Computed values

compound & symmetry & theory & remark & result \\
\hline
MgCd2S3 & P-3m1, #164 & AM05 & - & unit cell volume (6 atoms) 114.5 Å³ \\
Ti4Co3Cu & Pmmm, #47 & PBEsol & - & unit cell volume (8 atoms) 103.6 Å³ \\
W4Nb3ReSn4 & Amm2, #38 & r2SCAN & - & unit cell volume 465.7 Å³; number of formula units Z 2 \\
CoWMo6 & C2/m, #12 & HSE06 & not the ground state & unit cell volume (Z = 2) 241.7 Å³ \\
ordered SnSe0.25S0.75 & Pm-3m, #221 & PBEsol & - & unit cell volume 194.2 Å³; number of atoms in the cell 8 \\
Al2NP & Pmma & BEEF-vdW & - & unit cell volume 117.1 Å³; number of atoms in the cell 8 \\
Nb8Rh & Fmmm, #69 & r2SCAN & - & unit cell volume (36 atoms) 627.4 Å³ \\
TiNiSb & F-43m & revPBE & - & unit cell volume 214.6 Å³; number of formula units Z 4 \\
Pb3CdTe4 & C2/m & PBEsol & - & unit cell volume 507.9 Å³; number of formula units Z 2 \\
Li2Ca2SbBi & P-6m2, #187 & SG4 & - & unit cell volume 147.1 Å³; number of formula units Z 1 \\
YMn2Si2C & P4/mmm, #123 & r2SCAN & - & unit cell volume (6 atoms) 82.56 Å³ \\
In3Se4 & C2/m, #12 & PBEsol & - & unit cell volume 360.2 Å³; number of formula units Z 2 \\
TlInPb2 & P4/mmm, #123 & r2SCAN & - & unit cell volume 119.2 Å³; number of atoms in the cell 4 \\
TiPt4 & I4/m, #87 & SevenNet-l3i5 (machine-learned potential) & - & unit cell volume (Z = 2) 154.5 Å³ \\
HgZnTe2 & Pmc21 & PBEsol & - & unit cell volume 248.0 Å³; number of atoms in the cell 8 \\
Cs2TlSbI6 & Fm-3m, #225 & HSE06 & - & unit cell volume 2047 Å³; number of atoms in the cell 40 \\
NiRu7 & Fm-3m, #225 & PBEsol & - & unit cell volume 417.3 Å³; number of atoms in the cell 32 \\
TiNb3Co7Ni & R3m & PBEsol & - & unit cell volume (hexagonal axes, 36 atoms) 435.7 Å³ \\
delafossite CuInO2 & R-3m & revPBE & - & unit cell volume (hexagonal axes, Z = 3) 174.6 Å³ \\
LaMgAg & P-62m & revTPSS & - & unit cell volume 229.7 Å³; number of atoms in the cell 9; volume per atom 25.52 Å³ \\
strontium tetrasulfide & P2/m, #10 & HSE06 & doubtful: it relaxed to a cell whose proportions differ from the given one's by over 8% & unit cell volume 132.6 Å³; number of atoms in the cell 5 \\
ZrNb2 & Fmmm & PET-OMAD-S (machine-learned potential) & - & unit cell volume 226.4 Å³; number of atoms in the cell 12 \\
Tl2Ni3F8 & C2/m & r2SCAN+U & - & unit cell volume (Z = 2) 415.7 Å³ \\
rock-salt NaCl & Fm-3m & PBEsol & - & unit cell volume 175.1 Å³; number of atoms in the cell 8; volume per atom 21.88 Å³ \\